DFT results

| compound | space group | theory | remark | result |
|---|---|---|---|---|
| Pd2NbTe3 | No. 11 | r2SCAN+rVV10 | - | magnetic moment 0.00 μB per formula unit |
| CdZn19Sn20N40 | P-4 | HSE06 | - | total magnetic moment 0.00 μB per formula unit |
| Ga3Co2NaO8 | No. 53 | PBE+U | - | magnetic moment 0.00 μB/formula unit |
| ZnRhDy | No. 62 | r²SCAN | 4f moments left out | net magnetic moment 0.00 μB per formula unit |
| ThPN3 | Pm-3m | HSE06 | - | total spin moment per formula unit 0.00 μB |
| ReEuGdC2 | No. 62 | PBE+U | another spin order may be lower | magnetic moment 14.21 μB per formula unit |
| Ta2HfTe6 | No. 12 | r2SCAN+D4 | the magnetic order is undecided | net magnetic moment 0.68 μB/formula unit |
| CaV2O4 | P21/c | r2SCAN+U | - | total magnetic moment per formula unit 0.00 μB |